Calculated properties

When orthorhombic Nb6VAu in Cmmm is calculated with r²SCAN, the elastic constant (C44) is 66.8 GPa, the elastic constant (C55) is 29.5 GPa and the elastic constant (C66) is 51.6 GPa. When triclinic Sr6Fe5O15 in P1 is calculated with r²SCAN+U, the elastic constant (C44) is 61.8 GPa, the elastic constant (C55) is 62.8 GPa, the elastic constant (C66) is 66.2 GPa, the elastic constant (C14) is 13.6 GPa, the elastic constant (C15) is 10.9 GPa and the elastic constant (C16) is 12.1 GPa. When triclinic TiNbSbO6 in P-1 is calculated with r²SCAN, the elastic constant (C11) is 210 GPa, the elastic constant (C12) is 74.4 GPa, the elastic constant (C13) is 92.0 GPa, the elastic constant (C22) is 193 GPa, the elastic constant (C23) is 59.8 GPa and the elastic constant (C33) is 217 GPa. We ran r²SCAN on monoclinic Cu2ScSe3 in C2/m and found that its elastic constant (C46) is 3.7 GPa. When rhombohedral Sc4Cu2AgZn in R-3m is calculated with r²SCAN, the elastic constant (C11) is 153 GPa, the elastic constant (C12) is 63.2 GPa, the elastic constant (C13) is 54.7 GPa, the elastic constant (C33) is 159 GPa, the elastic constant (C44) is 37.2 GPa and the elastic constant (C14) is -13.3 GPa. When tetragonal CaCu6As2 in P4/mmm is calculated with r²SCAN, the elastic constant (C11) is 153 GPa, the elastic constant (C12) is 9.3 GPa, the elastic constant (C13) is 80.4 GPa, the elastic constant (C33) is 114 GPa, the elastic constant (C44) is 23.5 GPa and the elastic constant (C66) is 12.1 GPa. We ran r²SCAN+U and HSE06 on orthorhombic NiAlS2 in I212121 and found that its elastic constant (C44) is 47.8 GPa, its elastic constant (C55) is 26.7 GPa, its elastic constant (C66) is 46.3 GPa, its elastic constant (C15) is -15.1 GPa, its elastic constant (C25) is 7.2 GPa and its elastic constant (C35) is 10.6 GPa. We ran r²SCAN on TiFe6Sn6 in P6/mmm and found that its elastic constant (C11) is 215 GPa, its elastic constant (C12) is 72.9 GPa, its elastic constant (C13) is 49.8 GPa, its elastic constant (C33) is 228 GPa and its elastic constant (C44) is 51.2 GPa. When Ta5Mo2 in C2/m is calculated with r²SCAN, the elastic constant (C46) is 8.6 GPa. When orthorhombic Gd3MoO7 in P212121 is calculated with r²SCAN+U, the elastic constant (C11) is 154 GPa, the elastic constant (C12) is 79.5 GPa, the elastic constant (C13) is 64.4 GPa, the elastic constant (C22) is 260 GPa, the elastic constant (C23) is 135 GPa and the elastic constant (C33) is 220 GPa. When orthorhombic InO(OH) in Pmn21 is calculated with r²SCAN, the elastic constant (C44) is 101 GPa, the elastic constant (C55) is 54.7 GPa and the elastic constant (C66) is 56.6 GPa. When hexagonal MgAg3 in P63/mmc is calculated with r²SCAN, the elastic constant (C11) is 135 GPa, the elastic constant (C12) is 71.6 GPa, the elastic constant (C13) is 56.0 GPa, the elastic constant (C33) is 156 GPa and the elastic constant (C44) is 22.2 GPa. When triclinic C14H13NO3S in P-1 is calculated with r²SCAN+rVV10, the elastic constant (C45) is 0.0 GPa, the elastic constant (C46) is -1.0 GPa and the elastic constant (C56) is -0.4 GPa. When hexagonal Y4C2BiS in P-6m2 is calculated with r²SCAN, the elastic constant (C11) is 180 GPa, the elastic constant (C12) is 57.8 GPa, the elastic constant (C13) is 49.7 GPa, the elastic constant (C33) is 182 GPa and the elastic constant (C44) is 53.0 GPa. We ran r²SCAN on Ti2Mn2Ir2GaAl in C222 and found that its elastic constant (C11) is 231 GPa, its elastic constant (C12) is 140 GPa, its elastic constant (C13) is 141 GPa, its elastic constant (C22) is 192 GPa, its elastic constant (C23) is 168 GPa and its elastic constant (C33) is 191 GPa. We ran r²SCAN on MgCoGa4 in Pmma and found that its elastic constant (C44) is 41.7 GPa, its elastic constant (C55) is 50.6 GPa and its elastic constant (C66) is 54.7 GPa. When Pb2MnReO6 in I4mm is calculated with r²SCAN+U, the elastic constant (C11) is 177 GPa, the elastic constant (C12) is 44.5 GPa, the elastic constant (C13) is 55.1 GPa, the elastic constant (C33) is 72.2 GPa, the elastic constant (C44) is 27.6 GPa and the elastic constant (C66) is 36.2 GPa. When AgHg2AlSe4 in I-42m is calculated with r²SCAN+rVV10 and r²SCAN, the elastic constant (C11) is 71.2 GPa, the elastic constant (C12) is 52.5 GPa, the elastic constant (C13) is 51.6 GPa, the elastic constant (C33) is 64.0 GPa, the elastic constant (C44) is 19.9 GPa and the elastic constant (C66) is 21.6 GPa. We ran r²SCAN on rhombohedral Pd4InAl3 in R3 and found that its elastic constant (C11) is 225 GPa, its elastic constant (C12) is 114 GPa, its elastic constant (C13) is 117 GPa, its elastic constant (C33) is 228 GPa, its elastic constant (C44) is 62.0 GPa and its elastic constant (C14) is 0.5 GPa. We ran r²SCAN on monoclinic Y2Sc3S6 in C2/m and found that its elastic constant (C44) is 69.7 GPa, its elastic constant (C55) is 69.6 GPa, its elastic constant (C66) is 53.8 GPa, its elastic constant (C15) is -22.0 GPa, its elastic constant (C25) is 22.3 GPa and its elastic constant (C35) is 0.0 GPa. When Pd2As2O7 in C2/c is calculated with r²SCAN, the elastic constant (C46) is 15.2 GPa. When hexagonal LaNi3PtB in P6/mmm is calculated with r²SCAN, the elastic constant (C11) is 263 GPa, the elastic constant (C12) is 130 GPa, the elastic constant (C13) is 104 GPa, the elastic constant (C33) is 298 GPa and the elastic constant (C44) is 58.2 GPa. We ran r²SCAN on hexagonal SmZnSn in P63/mmc and found that its elastic constant (C11) is 149 GPa, its elastic constant (C12) is 43.7 GPa, its elastic constant (C13) is 43.8 GPa, its elastic constant (C33) is 84.6 GPa and its elastic constant (C44) is 59.7 GPa. When GeSiON2 in P21 is calculated with r²SCAN, the elastic constant (C44) is 102 GPa, the elastic constant (C55) is 74.3 GPa, the elastic constant (C66) is 70.9 GPa, the elastic constant (C15) is -17.1 GPa, the elastic constant (C25) is -5.4 GPa and the elastic constant (C35) is 0.6 GPa. We ran r²SCAN on monoclinic HfCrSb4 in Cm and found that its elastic constant (C11) is 142 GPa, its elastic constant (C12) is 58.3 GPa, its elastic constant (C13) is 35.7 GPa, its elastic constant (C22) is 78.1 GPa, its elastic constant (C23) is 40.5 GPa and its elastic constant (C33) is 89.5 GPa. When monoclinic CoNi in C2 is calculated with r²SCAN, the elastic constant (C46) is 3.3 GPa. When tetragonal La5Ni2Au in I4/mcm is calculated with r²SCAN, the elastic constant (C11) is 60.4 GPa, the elastic constant (C12) is 50.3 GPa, the elastic constant (C13) is 41.9 GPa, the elastic constant (C33) is 59.3 GPa, the elastic constant (C44) is 7.8 GPa and the elastic constant (C66) is 5.1 GPa. We ran r²SCAN on rhombohedral Mg2Cr3TiS8 in R-3m and found that its elastic constant (C11) is 140 GPa, its elastic constant (C12) is 63.5 GPa, its elastic constant (C13) is 56.5 GPa, its elastic constant (C33) is 147 GPa, its elastic constant (C44) is 22.7 GPa and its elastic constant (C14) is 10.4 GPa. When monoclinic Zn3OF4 in Cc is calculated with r²SCAN, the elastic constant (C46) is 6.3 GPa. We ran r²SCAN on Ba2AlSbO6 in Fm-3m and found that its elastic constant (C11) is 249 GPa, its elastic constant (C12) is 125 GPa and its elastic constant (C44) is 145 GPa. We ran r²SCAN on MAX-phase Ti2GaC and found that its elastic constant (C11) is 328 GPa, its elastic constant (C12) is 72.1 GPa, its elastic constant (C13) is 68.1 GPa, its elastic constant (C33) is 289 GPa and its elastic constant (C44) is 112 GPa. When triclinic Mn2CrSe4 in P-1 is calculated with r²SCAN, the elastic constant (C44) is 45.0 GPa, the elastic constant (C55) is 35.4 GPa, the elastic constant (C66) is 30.1 GPa, the elastic constant (C14) is 3.7 GPa, the elastic constant (C15) is 14.1 GPa and the elastic constant (C16) is -10.0 GPa.